| crystal | symmetry | theory | cell volume per atom [Å³/atom] |
|---|---|---|---|
| RhIn2 | Fm-3m | DFT-PBEsol | 20.7 |
| intermetallic NiBi₂ | #62 | r2SCAN+rVV10 | 23.4 |
| Mg6CuAg5 | Cmmm | DFT-r2SCAN | 17.6 |
| Ag1 F2 H1 | #166 | DFT-PBEsol | 13.8 |
| Cs4AuCl3 | Cmmm | r2SCAN+rVV10 | 42.4 |
| Co₅Ge (cobalt germanide) | #38 | MACE-MPA-0 (machine-learned potential) | 11.2 |
| Ta14NbSn | Cmmm | DFT-r2SCAN | 18.2 |
| LaCrMnC₂ (lanthanum chromium manganese carbide) | #119 | DFT-r2SCAN | 13.2 |